crystal	symmetry	case	theory	remark	result
rhombohedral Ba2Mg(BO3)2	R-3m	antisite Mg on the Ba sublattice	r2SCAN with HSE06 band edges	-	zero phonon line (hole capture at charge -1) 4.72 eV; relaxation energy (hole capture at charge -1) 1.34 eV; mean phonon energy (hole capture at charge -1) 49 meV; lower bound on the Huang Rhys factor (hole capture at charge -1) 27.6; classical barrier to nonradiative capture (hole capture at charge -1) 2.13 eV; emission peak if radiative (hole capture at charge -1) 3.38 eV
AgSc5Se8	F-43m	-	r2SCAN+rVV10 shifted to the HSE06 gap	-	direct absorption at 589 nm 0.024 per μm; efficiency of an ideal solar cell 0.5 μm thick by direct absorption 13.3 %
rhombohedral YNbN2	R-3m	-	PBEsol+DMFT	-	largest lasting moment of a d shell in the paramagnet 0.129 μB; largest instantaneous moment of a d shell 1.596 μB; mass enhancement of the quasiparticles 1.115
orthorhombic LiLa4AuO8	Cmmm	-	r2SCAN shifted to the HSE06 gap	-	refractive index at long wavelengths 2.08; electronic permittivity 4.33; refractive index at 589 nm 2.13; birefringence at long wavelengths 0.139; birefringence at 589 nm 0.158; Abbe number 31
rhombohedral Al2B4N5P	R3	-	PBEsol	without LO-TO splitting	highest zone-center phonon frequency 1199 cm⁻¹
trigonal W2MoSe4S2	P3m1	-	r2SCAN+rVV10	-	energy above hull 21 meV/atom; cohesive energy 5.16 eV/atom; density 7.64 g/cm³; formation energy with spin-orbit coupling -0.724 eV/atom
cubic MgRhPdZn	F-43m	-	r²SCAN	metallic, and in good metals electrons carry most of the heat	electronic thermal conductivity by Wiedemann Franz at 300 K 150 W/(m K); bulk over shear modulus 2.19; longitudinal sound speed 5.20 km/s; transverse sound speed 2.77 km/s; mean sound speed 3.10 km/s; Debye temperature 381 K; minimum lattice thermal conductivity 1.0 W/(m K)
α-quartz silica	-	H–C defect pair (H_i–C_O)	PBE0	-	transition level above valence band (+1/0) 1.98 eV; transition level above valence band (0/-1) 5.55 eV